Simulation summary

Measurements on unstrained HgSe (F-43m) find a band gap of 0.0 eV (zero-gap material).
Q: What does r2SCAN+rVV10 give for cinnabar-type mercury selenide ([11-20], [1-100] shear strain component = +3.6%)?
A: The computed smallest direct gap is 1.014 eV.

Task: estimate the TM result for AgCu2FrSe2 (C2/m) (-1% (010) biaxial strain).
Answer: computed smallest direct gap 1.493 eV

Task: estimate the TASK result for C6GeSi5 (Pmm2).
Answer: computed smallest direct gap 1.981 eV

Task: estimate the DFT-HSE06 result for the (110) surface of HfWO4 (I41md) (4.8 Å film).
Answer: computed smallest direct gap 1.359 eV